We ran r2SCAN+D3(BJ) on β-strontium disilicide and found that its unit cell volume is 267.9 Å³ and its number of formula units Z is 4.
We ran rMS-RPBEl on GaAl3PBi3 (space group Cm) and found that its volume of the conventional unit cell is 469.5 Å³ and its number of formula units Z is 2.
We ran PBEsol on the strontium titanium bismuth selenide Sr2TiBiSe6 (space group R-3, rhombohedral) and found that its conventional cell volume (hexagonal axes, 30 atoms) is 818.0 Å³.
When the magnesium zinc cobalt fluoride Mg2ZnCoF8 (space group P-1, triclinic) is calculated with r2SCAN, the volume of the conventional unit cell is 133.8 Å³ and the number of atoms in the cell is 12.
When the barium nickel rhenium oxide Ba4NiRe2O12 (space group R3m, rhombohedral) is calculated with PBE+U, the conventional cell volume (hexagonal axes) is 833.9 Å³, the number of formula units Z is 3 and the volume per atom is 14.63 Å³.
We ran PBEsol on thortveitite-type lutetium disilicate and found that its volume of the unit cell (Z = 2) is 276.4 Å³.
When Ba2CdSeO6 (space group Fm-3m, cubic) is calculated with r2SCAN, the unit cell volume (Z = 4) is 546.1 Å³ and the volume per atom is 13.65 Å³.
We ran LDA on the calcium magnesium thallium iodide CaMgTl2I6 (space group Pm, monoclinic) and found that its unit cell volume (10 atoms) is 359.6 Å³ and its volume per atom is 35.96 Å³.
We ran PET-OMAD-S (machine-learned potential) on the tantalum antimonide Ta3Sb (space group Pm-3n, cubic) and found that its cell volume (8 atoms) is 143.8 Å³.
When La2SnTe (space group I41/amd) is calculated with r2SCAN+rVV10, the cell volume is 556.2 Å³, the number of formula units Z is 4 and the volume per atom is 34.76 Å³.
When Se3S2 (space group Cc, monoclinic) is calculated with rev-vdW-DF2, the volume of the conventional unit cell is 630.6 Å³, the number of formula units Z is 4 and the volume per atom is 31.53 Å³.
When In2PAs (space group R-3m) is calculated with r2SCAN+D4, the unit-cell volume (hexagonal axes, 12 atoms) is 259.2 Å³ and the volume per atom is 21.60 Å³.
When the magnesium platinum silicide Mg4PtSi2 (space group R-3m, rhombohedral) is calculated with PET-MAD-S 1.6 (machine-learned potential), the volume of the unit cell (hexagonal axes, 21 atoms) is 423.4 Å³ and the volume per atom is 20.16 Å³.
We ran HSE06 on Au2HgSiSe4 (space group I-42m, tetragonal) and found that its volume of the conventional unit cell (16 atoms) is 406.8 Å³.
When InBPSb (space group Pmmm, orthorhombic) is calculated with PET-OMAD-S (machine-learned potential), the cell volume V is 75.59 Å³ and the number of formula units Z is 1.
When AgBiGe2P4 (space group I-4, tetragonal) is calculated with SevenNet-0 (machine-learned potential), the unit cell volume is 382.1 Å³ and the number of atoms in the cell is 16.
When β-NaFeO2-type magnesium tin nitride is calculated with r2SCAN, the conventional cell volume is 222.7 Å³ and the number of formula units Z is 4.
We ran r2SCAN on the scandium indium nitride ScIn2N3 (space group Cmc21, orthorhombic) and found that its unit cell volume (24 atoms) is 363.8 Å³.
When the vanadium chromium boride V3CrB4 (space group Amm2, orthorhombic) is calculated with r2SCAN, the cell volume (Z = 2) is 140.3 Å³.
When intermetallic Sr2IrCd2 (space group C2/m, monoclinic) is calculated with HSE06, the conventional cell volume (20 atoms) is 580.4 Å³.
We ran PBE+D3(BJ) on NbWSe3Te (space group P3m1, trigonal) and found that its cell volume (6 atoms) is 128.9 Å³.
We ran r2SCAN+U on CaCoF5 (space group C2/c) and found that its unit cell volume (Z = 4) is 397.9 Å³.
We ran HSE06+D3(BJ) on Te4SbAs3I4 (space group Cm, monoclinic) and found that its cell volume V (Z = 2) is 755.8 Å³ and its volume per atom is 31.49 Å³.
We ran PET-OMat-S (machine-learned potential) on intermetallic BaSrCa2Li (space group P4/mmm, tetragonal) and found that its unit cell volume (Z = 1) is 235.1 Å³.